Calculated properties

r2SCAN run on tetragonal Pb2ZnSeTe2 (space group I4/mmm) finished: volume of the conventional unit cell (12 atoms) = 375.2 Å³
HSE06 run on ZnAlGaSe4 (space group Imma) finished: volume of the unit cell = 604.3 Å³, number of atoms in the cell = 28